DFT results

## Mg$_2$SbN$_3$ in C2/m, temperature: 600, bands: hse06, carriers: holes, doping: 19
strained cells' levels (r2SCAN, without spin-orbit coupling) results
DP constant for holes: 3.2 eV